[r²SCAN] RuSbO₄ (I4₁md): largest altermagnetic splitting = 0.46 eV, mean altermagnetic splitting = 0.091 eV, lead of the best altermagnetic order over the best other = 1.9 meV per magnetic atom